Calculated properties

C$_{3}$H$_{4}$KN$_{7}$O (space group P2$_{1}$, no. 4) | r2SCAN and r2SCAN+rVV10 | static permittivity 4.4
Y$_{2}$ScIn (space group Imm2, no. 44) | r2SCAN meta-GGA | reflectance (450 nm) 47 % | reflectance (550 nm) 55 % | reflectance (633 nm) 51 % | reflectance (650 nm) 51 %